First-principles data

Sc2Mn3Fe (Cmcm) by r²SCAN + SOC => theoretical maximum energy product 35 kJ/m³, spin magnetization μ₀M 0.42 T